Calculated properties

Al₂CaSiO₆ (space group Cc, No. 9), V_Al center, crystallographic site 4a located at 0.01, 0.41, 0.52 / HSE06 / charge-state transition level (-3/-2) referenced to the VBM: 2.72 eV / charge-state transition level (-3/-2) under the CBM: 3.93 eV
RbCsS₂ (space group Pmc2₁, No. 26) / MGGAC / average electron effective mass: 1.42 m_0
C₁₈H₁₄ClF₃O₂ (space group P2₁, No. 4) / r²SCAN+rVV10 / V_zz(Cl): 35.2 ×10²¹ V/m² / η_Q(Cl): 0.12 / unsigned quadrupole coupling constant (QCC) of Cl: 69.5 MHz / highest NQR transition frequency for Cl: 34.8 MHz
Ni2PdZn8 (space group C2/m) / r²SCAN / real part ε_1 of the complex permittivity for 633 nm light: -4.3 / imaginary dielectric function ε_2(633 nm): 17